First-principles data

According to r2SCAN meta-GGA, Fe-57 Mossbauer data on FeSSb in Pbca, No. 61 has an isomer shift against α-iron (Fe) of 0.33 mm/s, a quadrupole splitting (Fe) of -1.07 mm/s, a field gradient Vzz (Fe) of -6.43 ×10²¹ V/m² and a field gradient's asymmetry (Fe) of 0.14. According to r2SCAN+rVV10, Fe-57 Mossbauer data on C12H7FeNO3S3 in P2_1, No. 4 has an isomer shift against α-iron (Fe) of -0.23 mm/s, a quadrupole splitting (Fe) of 1.17 mm/s, a field gradient Vzz (Fe) of 6.78 ×10²¹ V/m² and a field gradient's asymmetry (Fe) of 0.47.